Computed values

formula	symmetry	case	functional	remark	result
NNi₃Ti₃	Fd3̄m	-	r2SCAN meta-GGA	-	B0 216 GPa
MoRhW	I4mm	-	r2SCAN meta-GGA	-	electric field gradient Vzz at W -4.66 ×10²¹ V/m²; tungsten electric field gradient (EFG) asymmetry parameter 0.00; electric field gradient Vzz at Mo -2.91 ×10²¹ V/m²; molybdenum electric field gradient (EFG) asymmetry parameter 0.00; Mo quadrupolar coupling constant CQ (absolute value) 1.55 MHz; frequency of the uppermost Mo NQR line 0.465 MHz
Ni₇V	P6̄m2	-	SevenNet-l3i5 (machine-learned potential)	-	B0 229 GPa
Al₃GaLa	I4mm	-	r2SCAN meta-GGA	-	formation enthalpy -0.5 eV per atom
Gd₂O₇Si₂	P2₁/c	at a temperature of 600 K	r2SCAN meta-GGA	-	a-axis phonon thermal conductivity κph 1.6 W/m·K; phonon thermal conductivity along b 1.9 W/m·K; lattice part of the thermal conductivity along c 1.8 W/m·K
Cu₃YZr	Cmcm	-	r2SCAN meta-GGA	-	electric field gradient Vzz at Y -1.23 ×10²¹ V/m²; yttrium electric field gradient (EFG) asymmetry parameter 0.19; electric field gradient Vzz at Zr -4.41 ×10²¹ V/m²; zirconium electric field gradient (EFG) asymmetry parameter 0.11; Zr quadrupolar coupling constant CQ (absolute value) 18.7 MHz; frequency of the uppermost Zr NQR line 5.61 MHz
Ca₂Cd₃Cu₂	C2/m	-	PET-OMat-S (machine-learned potential)	without LO-TO splitting	top zone-centre optical mode 175 cm^-1
polar orthorhombic HfO₂	Pca2₁	(Ta_Hf–Sc_Hf) defect complex	HSE06 hybrid DFT	the host may rearrange around Sc_Hf(+1)	complex binding energy (positive if bound) for Fermi level at the host's own trapped hole's level -0.11 eV
AlPbRe	I4mm	-	DFT (PBEsol)	-	formation enthalpy 0.4 eV per atom
Cs₃NaS₆U₂	C2/m	-	r2SCAN+rVV10	-	electric field gradient Vzz at Na 0.42 ×10²¹ V/m²; sodium electric field gradient (EFG) asymmetry parameter 0.39; Na quadrupolar coupling constant CQ (absolute value) 1.05 MHz; frequency of the uppermost Na NQR line 0.539 MHz
YPO4·2H2O	C2/c	holes	HSE06 with spin–orbit coupling	The holes are so heavy that they may hop rather than move in bands, which the calculation assumes	maximum power factor divided by relaxation time at 300 K 13 ×10¹⁰ W/(m K² s); maximum power factor divided by relaxation time at 600 K 18 ×10¹⁰ W/(m K² s); maximum power factor divided by relaxation time at 900 K 20 ×10¹⁰ W/(m K² s)
C₃CrSc₂	Pbam	-	r2SCAN meta-GGA	-	density 4.42 g/cm^3
Au₃GaSc₄	R3̄m	-	r2SCAN meta-GGA	-	volume-specific absorption cross-section σ_abs/V of a small sphere in H₂O (400–700 nm) 19 μm²/μm³; volume-specific absorption cross-section σ_abs/V of a small sphere in H₂O (700–1350 nm) 10 μm²/μm³
BaSnO3	R-3	-	r2SCAN meta-GGA	-	electron DOS mass mde 0.40 m0; CB effective density of states at 300 K 6.3e+18 per cm³; E_CB2 − E_CB1 2.71 eV; hole effective mass mh* 3.2 m0; density of states effective mass of holes 11 m0; effective density of states in the valence band at 300 K 9.7e+20 per cm³
PbFCl-type OSZr	-	(1 0 1) facet, S-terminated, with O beneath	r2SCAN meta-GGA	-	out-of-plane displacement of outer sulfur atoms (positive away from the slab centre) 0.04 Å
CdMnS₂	Cm	-	SCAN	-	net magnetization 0.0 Bohr magnetons per atom
Ni/AlN(0001̄) Schottky contact	-	-	r2SCAN with HSE06 band edges	this method failed its lab check	n-type barrier height 3.25 eV; p-type barrier height 2.35 eV
Ge₂Li₄N₆Sr₃	C2/m	-	r2SCAN meta-GGA	-	max. polar LO freq. 787 cm^-1
TiNb3In2C2	P3m1	-	r2SCAN meta-GGA	-	number of 5p electrons per indium atom in filled states 2.2; barycentre of the filled part of the In 5p band referenced to the Fermi energy -3.26 eV; number of 2p electrons per carbon atom in filled states 3.2; barycentre of the filled part of the C 2p band referenced to the Fermi energy -4.45 eV
MgZnBr4	C2/m	-	r2SCAN+rVV10	-	dNN(Zn–Br) 2.62 Å; dNN(Mg–Br) 2.66 Å
MgCdSi2P4	I-4	C on P's site	DD-RSH-CAM	further charges may be stable	(0/−) defect level above the top of the valence band 0.40 eV; (0/−) defect level below the bottom of the conduction band 1.81 eV
Ba₂O₅Se	P2₁/c	(1 0 0) facet	band alignment in G0W0 (on r2SCAN's bands)	-	G0W0 ionization potential of the most stable surface 5.51 eV; depth of the G0W0 quasiparticle conduction band edge below the vacuum level 1.10 eV
BrCsI₂	Pnma	-	r2SCAN+rVV10	-	specific heat at constant volume at 298 K 0.211 J/(g K)
Sr2PtZrO6	Fm-3m	-	r2SCAN meta-GGA	-	average partial charge on strontium by Bader partitioning 1.64 e; average partial charge on platinum by Bader partitioning 1.69 e; average partial charge on zirconium by Bader partitioning 2.61 e; average partial charge on oxygen by Bader partitioning -1.26 e